Computed values

PET-OMat-S (machine-learned potential) run on Al₃In₂P₂Sb₃ (#8) finished: conventional cell volume = 568.6 Å³, number of atoms in the cell = 20
r2SCAN+rVV10 run on YP₈I₃ (#2) finished: conventional cell volume (Z = 4) = 1389 Å³
r2SCAN meta-GGA run on Sc₅Ni₂Te₂ (scandium nickel telluride) (#62) finished: conventional cell volume = 753.8 Å³, number of atoms in the cell = 36, volume per atom = 20.94 Å³
DFT (PBEsol) run on Co3Zn4 (R-3m) (remark: doubtful: the cells may differ in a second way, such as a distortion that only some of them made, so their differences needn't come from the stated change) finished: conventional cell volume (hexagonal axes) = 251.1 Å³, number of formula units Z = 3